compound, space group, theory, result
Pb2LaTaO6, C2/m, GGA-PBEsol, volume of the unit cell 305.2 Å³; number of formula units Z 2
BeZn₄S₄Te, "R3m, no. 160", r2SCAN+D4, conventional cell volume (hexagonal axes) 599.9 Å³; number of atoms in the cell 30; volume per atom 20.00 Å³
Ga₃N₂As, "R32, no. 155", rVV10, conventional cell volume (hexagonal axes) 762.3 Å³; number of formula units Z 6; volume per atom 21.18 Å³
CaYAu₂, "Fm3̄m, no. 225", GGA-PBE, cell volume V 375.8 Å³; number of atoms in the cell 16
VReFe4, F-43m, r²SCAN, unit-cell volume 299.1 Å³; number of formula units Z 4; volume per atom 12.46 Å³
Sc₃Cu₃Bi₄, "I4̄3d, no. 220", r²SCAN, volume of the unit cell (40 atoms) 863.6 Å³; volume per atom 21.59 Å³
Mg₂Rh₃Ir₃C, "R3m, no. 160", r²SCAN, unit cell volume (hexagonal axes) 368.0 Å³; number of formula units Z 3
Mo₃GaB₃, "Imm2, no. 44", GGA-PBEsol, volume of the unit cell (14 atoms) 157.4 Å³
Y₂CuAgSe₄, "Pm, no. 6", HSE, conventional cell volume 199.1 Å³; number of formula units Z 1; volume per atom 24.89 Å³
Nb₃Ru₄Al₈, "Fm3̄m, no. 225", r²SCAN, conventional cell volume 1796 Å³; number of atoms in the cell 120; volume per atom 14.97 Å³
MnFe₃Ga₄, "P4/mmm, no. 123", GGA-PBEsol, conventional cell volume 94.66 Å³; number of atoms in the cell 8
K₂InH₂(BH₄), "P2₁/m, no. 11", r²SCAN, volume of the unit cell 330.2 Å³; number of formula units Z 2
LaYC₄, "Cmmm, no. 65", HISS+SOC, conventional cell volume 185.8 Å³; number of formula units Z 2
Hg₂AuSe₂F, "C2, no. 5", r2SCAN+D4, volume of the unit cell (24 atoms) 601.2 Å³
Zr₃AlS, "Cmcm, no. 63", r²SCAN, unit cell volume 403.4 Å³; number of atoms in the cell 20
lithium nitrate, "R3̄c, no. 167", vdW-DF3-opt2, volume of the conventional unit cell (hexagonal axes) 283.2 Å³; number of atoms in the cell 30
PdAg4Au2, Cmmm, r²SCAN, unit-cell volume 252.8 Å³; number of atoms in the cell 14
Sc₂AlN₃, "I4/mmm, no. 139", GGA-PBEsol, volume of the unit cell (Z = 2) 124.5 Å³; volume per atom 10.38 Å³
Sc₂TcAu, "Fm3̄m, no. 225", r²SCAN, unit-cell volume 283.4 Å³; number of formula units Z 4; volume per atom 17.71 Å³
CI₃F₃Ge, "C2/m, no. 12", rVV10, unit cell volume (32 atoms) 914.0 Å³
Ba₂Mg₂P₂O, "I4/mmm, no. 139", GGA-PBEsol, unit-cell volume 305.4 Å³; number of atoms in the cell 14
In₅N₃As₂, "C2, no. 5", r2SCAN+SOC, volume of the conventional unit cell 396.0 Å³; number of atoms in the cell 20
RuO(NO₃)₂, "Cmcm, no. 63", r2SCAN+rVV10, conventional cell volume (40 atoms) 480.4 Å³; volume per atom 12.01 Å³
RbClF, I4/mmm, GGA-PBEsol, unit cell volume (Z = 4) 291.4 Å³